Simulation summary

DFT (r2SCAN) gives Hg$_3$CdS$_2$TeSe [Imm2, orthorhombic] (Imm2-type order, 100% pairs of dissimilar atoms) an energy relative to the Amm2 order of -9.698 meV/atom.